First-principles data

The (111) surface plane of Sc6Ga2N (No. 225) (slab thickness = 15.0 Å) was studied in HSEsol, where its N(E) within ~0.2 eV of E_F equals 0.645 states/eV per atom.
Within PBEsol, GaAl5 (No. 187) is found to have a N(E) within ~0.2 eV of E_F of 0.374 states/eV per atom, a polarization-averaged intraband plasma energy of 11.85 eV, a free-carrier plasma energy in the ab plane of 11.42 eV, a Drude plasma energy ħω_p along the c axis of 12.68 eV, a mean ρ_0 × λ over crystal directions of 5.242 10⁻¹⁶ Ω m² and a basal-plane ρλ of 5.592 10⁻¹⁶ Ω m².
Cu2InSn (No. 59) (initially P21/m) was studied in r2SCAN, where its N(E) within ~0.2 eV of E_F equals 0.326 states/eV per atom and its E − E(Pmmn) equals 0.00 meV per atom.
Within r2SCAN+D3(BJ)-ATM, the (110) surface plane of CaMgLa2 (No. 123) (slab thickness = 5.7 Å) (remark: doubtful) is found to have a N(E) within ~0.2 eV of E_F of 0.997 states/eV per atom.
Al8Pb (No. 139) (using the Al8Ge cell parameters) was studied in LDA, where its N(E) within ~0.2 eV of E_F equals 0.406 states/eV per atom.
SmNiO3 (Pm-3m) (started as P4/mmm) was studied in SCAN, where its N(E) within ~0.2 eV of E_F equals 1.333 states/eV per atom, its spin polarisation of the electronic states near the Fermi level equals 99.86 %, its maximum site-projected spin moment equals 5.061 μB and its E − E(Pm-3m) equals 0.00 meV per atom.
Within r2SCAN+rVV10, IrPd (No. 123) is found to have a N(E) within ~0.2 eV of E_F of 1.114 states/eV per atom, an average v_F of 4.351 10⁵ m/s, a polarization-averaged intraband plasma energy of 7.910 eV, a free-carrier plasma energy in the ab plane of 8.028 eV, a Drude plasma energy ħω_p along the c axis of 7.670 eV and a mean ρ_0 × λ over crystal directions of 4.916 10⁻¹⁶ Ω m².
TaZrWSi6 (No. 42) was studied in v2-sregTM, where its N(E) within ~0.2 eV of E_F equals 0.222 states/eV per atom.